Computed values

Within r2SCAN, MgIn2Sn (space group #123) is found to have a magnitude of the In quadrupole coupling constant of 43.8 MHz, an In NQR frequency ν_NQR (highest line) of 7.28 MHz, an electric field gradient V_zz at Sn of 11.7 ×10²¹ V/m² and an EFG asymmetry (Sn) of 0.00.
Within r2SCAN, ilmenite-type lithium metaarsenate (space group #148) is found to have a magnitude of the As quadrupole coupling constant of 11.5 MHz, an As NQR frequency ν_NQR (highest line) of 5.73 MHz, an electric field gradient V_zz at O of -11.4 ×10²¹ V/m², an EFG asymmetry (O) of 0.85, a magnitude of the O quadrupole coupling constant of 7.06 MHz and an O NQR frequency ν_NQR (highest line) of 1.91 MHz.
Within r2SCAN+rVV10, SrBi (space group #194) is found to have a magnitude of the Bi quadrupole coupling constant of 1096 MHz and a Bi NQR frequency ν_NQR (highest line) of 183 MHz.
Within r2SCAN+rVV10, RbNiPS4 (space group I4/mcm) is found to have a magnitude of the Ni quadrupole coupling constant of 75.7 MHz, a Ni NQR frequency ν_NQR (highest line) of 37.9 MHz, an electric field gradient V_zz at P of -0.91 ×10²¹ V/m², an EFG asymmetry (P) of 0.00, an electric field gradient V_zz at S of 15.8 ×10²¹ V/m² and an EFG asymmetry (S) of 0.71.
Within r2SCAN+rVV10, NaCaAcCl6 (space group P-31c) is found to have a magnitude of the Ca quadrupole coupling constant of 0.619 MHz, a Ca NQR frequency ν_NQR (highest line) of 0.133 MHz, an electric field gradient V_zz at Ac of 17.6 ×10²¹ V/m², an EFG asymmetry (Ac) of 0.00, an electric field gradient V_zz at Cl of -3.81 ×10²¹ V/m² and an EFG asymmetry (Cl) of 0.32.
Within r2SCAN, Pd2NiAl (space group #139) is found to have a magnitude of the Ni quadrupole coupling constant of 1.55 MHz, a Ni NQR frequency ν_NQR (highest line) of 0.833 MHz, an electric field gradient V_zz at Al of -0.43 ×10²¹ V/m², an EFG asymmetry (Al) of 0.17, a magnitude of the Al quadrupole coupling constant of 1.53 MHz and an Al NQR frequency ν_NQR (highest line) of 0.456 MHz.
GdBiCu2O2S2 (space group P4mm) was studied in r2SCAN, where its magnitude of the Bi quadrupole coupling constant equals 174 MHz, its Bi NQR frequency ν_NQR (highest line) equals 29.1 MHz, its electric field gradient V_zz at Cu equals -1.22 ×10²¹ V/m², its EFG asymmetry (Cu) equals 0.67, its magnitude of the Cu quadrupole coupling constant equals 6.47 MHz and its Cu NQR frequency ν_NQR (highest line) equals 3.47 MHz.
InGa2Se4 (space group P-42m) was studied in r2SCAN+rVV10, where its magnitude of the Ga quadrupole coupling constant equals 3.77 MHz, its Ga NQR frequency ν_NQR (highest line) equals 2.00 MHz, its electric field gradient V_zz at Se equals -21.9 ×10²¹ V/m² and its EFG asymmetry (Se) equals 0.19.